Crystal	Symmetry	System	Method	Remark	Result
TlIO3	#160	hole carriers	r²SCAN+SOC	-	peak thermoelectric power factor per relaxation time at 300 K for a thermopower magnitude of 100 μV/K or more 5.1 ×10¹⁰ W/(m K² s)
MgNa2GeO4	#7	electron carriers	r²SCAN+SOC	-	max. power factor/τ (T = 300 K) 2.7 ×10¹⁰ W/(m K² s); max. power factor/τ (T = 600 K) 7.4 ×10¹⁰ W/(m K² s); max. power factor/τ (T = 900 K) 13 ×10¹⁰ W/(m K² s)
SnHgRb2Te4	#121	electron carriers	HSE06+SOC	-	peak thermoelectric power factor per relaxation time at 300 K for a thermopower magnitude of 100 μV/K or more 2.1 ×10¹⁰ W/(m K² s); peak thermoelectric power factor per relaxation time at 600 K for a thermopower magnitude of 100 μV/K or more 5.9 ×10¹⁰ W/(m K² s); peak thermoelectric power factor per relaxation time at 900 K for a thermopower magnitude of 100 μV/K or more 25 ×10¹⁰ W/(m K² s)
Bi2Ba3O6	#2	hole carriers	r²SCAN+SOC	The holes are so heavy that they may hop rather than move in bands, which the calculation assumes	max. power factor/τ (T = 300 K) 3.3 ×10¹⁰ W/(m K² s)
Bi2O2Se	I4/mmm	holes	r²SCAN+SOC	The undoped crystal's own electrons and holes change the coefficient by 10 μV/K or more up to 10¹⁸ per cm³ at 600 K and up to 10¹⁹ at 900 K, and the second set's often at heavier doping and lower temperature too. Those values, of which some even have their sign reversed, hang on the gap, and on giving electrons and holes the same relaxation time. r2SCAN usually makes a gap too narrow. HSE06 gives these bands a gap of 0.82 eV	max. power factor/τ (T = 300 K) 25 ×10¹⁰ W/(m K² s); max. power factor/τ (T = 600 K) 79 ×10¹⁰ W/(m K² s); max. power factor/τ (T = 900 K) 120 ×10¹⁰ W/(m K² s)
Sn2AgLi2	#141	hole carriers	r²SCAN+SOC	The undoped crystal's own electrons and holes change the coefficient by 10 μV/K or more up to 10²¹ per cm³ at 300 K, up to 10²¹ at 600 K and up to 10²¹ at 900 K, and the second set's often at heavier doping and lower temperature too. Those values hang on the overlap, and on giving electrons and holes the same relaxation time. r2SCAN can close a real gap	max. power factor/τ (T = 300 K) 1.3 ×10¹⁰ W/(m K² s); max. power factor/τ (T = 900 K) 7.9 ×10¹⁰ W/(m K² s)
HgCu2SiSe3S	#8	electron carriers	r²SCAN+SOC	The undoped crystal's own electrons and holes change the coefficient by 10 μV/K or more up to 10¹⁸ per cm³ at 600 K and up to 10¹⁹ at 900 K, and the second set's often at heavier doping and lower temperature too. Those values hang on the gap, and on giving electrons and holes the same relaxation time. r2SCAN usually makes a gap too narrow. HSE06 gives these bands a gap of 1.05 eV	max. power factor/τ (T = 300 K) 4.8 ×10¹⁰ W/(m K² s); max. power factor/τ (T = 600 K) 16 ×10¹⁰ W/(m K² s); max. power factor/τ (T = 900 K) 28 ×10¹⁰ W/(m K² s)
CuCaAs	#194	hole carriers	HSE06+SOC	-	max. power factor/τ (T = 300 K) 3.7 ×10¹⁰ W/(m K² s); max. power factor/τ (T = 600 K) 12 ×10¹⁰ W/(m K² s); max. power factor/τ (T = 900 K) 24 ×10¹⁰ W/(m K² s)
AuAgTe4	#13	hole carriers	HSE06+SOC	-	max. power factor/τ (T = 300 K) 12 ×10¹⁰ W/(m K² s); max. power factor/τ (T = 600 K) 34 ×10¹⁰ W/(m K² s); max. power factor/τ (T = 900 K) 63 ×10¹⁰ W/(m K² s)
cubic Rb2TeBr6	-	electron carriers	HSE06+SOC	-	max. power factor/τ (T = 300 K) 10 ×10¹⁰ W/(m K² s); max. power factor/τ (T = 600 K) 26 ×10¹⁰ W/(m K² s); max. power factor/τ (T = 900 K) 37 ×10¹⁰ W/(m K² s)
CuMgP	#62	electron carriers	r²SCAN+SOC	The undoped crystal's own electrons and holes change the coefficient by 10 μV/K or more up to 10¹⁸ per cm³ at 300 K, up to 10¹⁹ at 600 K and up to 10²⁰ at 900 K, and the second set's often at heavier doping and lower temperature too. Those values hang on the gap, and on giving electrons and holes the same relaxation time. r2SCAN usually makes a gap too narrow. HSE06 gives these bands a gap of 0.50 eV	max. power factor/τ (T = 300 K) 5.0 ×10¹⁰ W/(m K² s); max. power factor/τ (T = 600 K) 14 ×10¹⁰ W/(m K² s); max. power factor/τ (T = 900 K) 37 ×10¹⁰ W/(m K² s)
SnS	Cmcm	electrons	HSE06+SOC	-	peak thermoelectric power factor per relaxation time at 600 K for a thermopower magnitude of 100 μV/K or more 18 ×10¹⁰ W/(m K² s); peak thermoelectric power factor per relaxation time at 900 K for a thermopower magnitude of 100 μV/K or more 44 ×10¹⁰ W/(m K² s)
CaPdTe	P63/mmc	holes	r²SCAN+SOC	The undoped crystal's own electrons and holes change the coefficient by 10 μV/K or more up to 10¹⁸ per cm³ at 300 K, up to 10¹⁹ at 600 K and up to 10²⁰ at 900 K, and the second set's often at heavier doping and lower temperature too. Those values hang on the gap, and on giving electrons and holes the same relaxation time. r2SCAN usually makes a gap too narrow. HSE06 gives these bands a gap of 0.14 eV	peak thermoelectric power factor per relaxation time at 300 K for a thermopower magnitude of 100 μV/K or more 3.6 ×10¹⁰ W/(m K² s); peak thermoelectric power factor per relaxation time at 900 K for a thermopower magnitude of 100 μV/K or more 22 ×10¹⁰ W/(m K² s)
InAu2CuO6	#15	hole carriers	r²SCAN+SOC	The undoped crystal's own electrons and holes change the coefficient by 10 μV/K or more up to 10¹⁹ per cm³ at 600 K and up to 10²⁰ at 900 K, and the second set's often at heavier doping and lower temperature too. Those values, of which some even have their sign reversed, hang on the gap, and on giving electrons and holes the same relaxation time. r2SCAN usually makes a gap too narrow. HSE06 gives these bands a gap of 1.81 eV; The holes are so heavy that they may hop rather than move in bands, which the calculation assumes	max. power factor/τ (T = 300 K) 13 ×10¹⁰ W/(m K² s); max. power factor/τ (T = 600 K) 21 ×10¹⁰ W/(m K² s); max. power factor/τ (T = 900 K) 25 ×10¹⁰ W/(m K² s)
CdHgOSe	#29	hole carriers	r²SCAN+SOC	The undoped crystal's own electrons and holes change the coefficient by 10 μV/K or more up to 10²⁰ per cm³ at 300 K, up to 10²¹ at 600 K and up to 10²¹ at 900 K, and the second set's often at heavier doping and lower temperature too. Those values, of which some even have their sign reversed, hang on the overlap, and on giving electrons and holes the same relaxation time. r2SCAN can close a real gap. HSE06 gives these bands a gap of 0.16 eV	max. power factor/τ (T = 300 K) 11 ×10¹⁰ W/(m K² s); max. power factor/τ (T = 600 K) 22 ×10¹⁰ W/(m K² s); max. power factor/τ (T = 900 K) 24 ×10¹⁰ W/(m K² s)
X2-Sc2SiO5	-	electron carriers	HSE06+SOC	-	max. power factor/τ (T = 300 K) 8.4 ×10¹⁰ W/(m K² s); max. power factor/τ (T = 600 K) 11 ×10¹⁰ W/(m K² s); max. power factor/τ (T = 900 K) 13 ×10¹⁰ W/(m K² s)
CsH2PO4	#4	hole carriers	HSE06+SOC	The holes are so heavy that they may hop rather than move in bands, which the calculation assumes	max. power factor/τ (T = 300 K) 8.1 ×10¹⁰ W/(m K² s); max. power factor/τ (T = 600 K) 10 ×10¹⁰ W/(m K² s); max. power factor/τ (T = 900 K) 9.3 ×10¹⁰ W/(m K² s)
NdCsTe2	#166	electron carriers	r²SCAN+SOC	-	max. power factor/τ (T = 300 K) 12 ×10¹⁰ W/(m K² s); max. power factor/τ (T = 600 K) 33 ×10¹⁰ W/(m K² s); max. power factor/τ (T = 900 K) 58 ×10¹⁰ W/(m K² s)
AuNb(PO4)2	C2/m	holes	HSE06+SOC	The holes are so heavy that they may hop rather than move in bands, which the calculation assumes	max. power factor/τ (T = 300 K) 6.0 ×10¹⁰ W/(m K² s); max. power factor/τ (T = 600 K) 4.8 ×10¹⁰ W/(m K² s); max. power factor/τ (T = 900 K) 3.7 ×10¹⁰ W/(m K² s)
Nowotny–Juza ZnLiAs	-	electron carriers	HSE06+SOC	-	max. power factor/τ (T = 300 K) 8.4 ×10¹⁰ W/(m K² s); max. power factor/τ (T = 600 K) 24 ×10¹⁰ W/(m K² s); max. power factor/τ (T = 900 K) 45 ×10¹⁰ W/(m K² s)
triclinic V2Sr2O7	-	electron carriers	HSE06+SOC	The electrons are so heavy that they may hop rather than move in bands, which the calculation assumes	max. power factor/τ (T = 300 K) 3.9 ×10¹⁰ W/(m K² s); max. power factor/τ (T = 600 K) 4.1 ×10¹⁰ W/(m K² s)
Sr5Sb3F	#140	electron carriers	HSE06+SOC	-	peak thermoelectric power factor per relaxation time at 300 K for a thermopower magnitude of 100 μV/K or more 9.7 ×10¹⁰ W/(m K² s)
AgBi4F13	I-4	holes	r²SCAN+SOC	The holes are so heavy that they may hop rather than move in bands, which the calculation assumes	max. power factor/τ (T = 300 K) 1.8 ×10¹⁰ W/(m K² s); max. power factor/τ (T = 600 K) 1.2 ×10¹⁰ W/(m K² s); max. power factor/τ (T = 900 K) 0.86 ×10¹⁰ W/(m K² s)
SbSe	Imm2	holes	HSE06+SOC	-	max. power factor/τ (T = 300 K) 13 ×10¹⁰ W/(m K² s); max. power factor/τ (T = 600 K) 40 ×10¹⁰ W/(m K² s); max. power factor/τ (T = 900 K) 70 ×10¹⁰ W/(m K² s)
NASICON-type AgSn2P3O12	-	electron carriers	HSE06+SOC	-	max. power factor/τ (T = 300 K) 2.7 ×10¹⁰ W/(m K² s); max. power factor/τ (T = 600 K) 7.4 ×10¹⁰ W/(m K² s); max. power factor/τ (T = 900 K) 13 ×10¹⁰ W/(m K² s)
CdSiN2	#122	hole carriers	HSE06+SOC	-	max. power factor/τ (T = 300 K) 24 ×10¹⁰ W/(m K² s); max. power factor/τ (T = 600 K) 60 ×10¹⁰ W/(m K² s); max. power factor/τ (T = 900 K) 81 ×10¹⁰ W/(m K² s)
CuYCaTe2Se	#63	hole carriers	HSE06+SOC	-	max. power factor/τ (T = 300 K) 4.5 ×10¹⁰ W/(m K² s); max. power factor/τ (T = 600 K) 14 ×10¹⁰ W/(m K² s); max. power factor/τ (T = 900 K) 25 ×10¹⁰ W/(m K² s)
ZnCdTeSe	#24	electron carriers	HSE06+SOC	-	max. power factor/τ (T = 300 K) 1.4 ×10¹⁰ W/(m K² s); max. power factor/τ (T = 600 K) 3.7 ×10¹⁰ W/(m K² s); max. power factor/τ (T = 900 K) 6.7 ×10¹⁰ W/(m K² s)
AgSeF5	#9	electron carriers	HSE06+SOC	-	max. power factor/τ (T = 300 K) 9.5 ×10¹⁰ W/(m K² s); max. power factor/τ (T = 600 K) 20 ×10¹⁰ W/(m K² s); max. power factor/τ (T = 900 K) 26 ×10¹⁰ W/(m K² s)
BaSrTa2O7	Immm	electrons	r²SCAN+SOC	-	max. power factor/τ (T = 300 K) 6.5 ×10¹⁰ W/(m K² s); max. power factor/τ (T = 600 K) 18 ×10¹⁰ W/(m K² s); max. power factor/τ (T = 900 K) 30 ×10¹⁰ W/(m K² s)
HfAs2	Pnma	electrons	r²SCAN+SOC	The undoped crystal's own electrons and holes change the coefficient by 10 μV/K or more up to 10²¹ per cm³ at 300 K, up to 10²¹ at 600 K and up to 10²¹ at 900 K, and the second set's often at heavier doping and lower temperature too. Those values hang on the overlap, and on giving electrons and holes the same relaxation time. r2SCAN can close a real gap	max. power factor/τ (T = 300 K) 3.1 ×10¹⁰ W/(m K² s); max. power factor/τ (T = 600 K) 9.9 ×10¹⁰ W/(m K² s); max. power factor/τ (T = 900 K) 16 ×10¹⁰ W/(m K² s)
BiTb	#225	electron carriers	r²SCAN+SOC	The undoped crystal's own electrons and holes change the coefficient by 10 μV/K or more up to 10²¹ per cm³ at 300 K, up to 10²¹ at 600 K and up to 10²¹ at 900 K, and the second set's often at heavier doping and lower temperature too. Those values hang on the overlap, and on giving electrons and holes the same relaxation time. r2SCAN can close a real gap. In the DFT code and without spin-orbit coupling, HSE06 gives these bands no gap	max. power factor/τ (T = 300 K) 1.3 ×10¹⁰ W/(m K² s); max. power factor/τ (T = 600 K) 4.9 ×10¹⁰ W/(m K² s); max. power factor/τ (T = 900 K) 10 ×10¹⁰ W/(m K² s)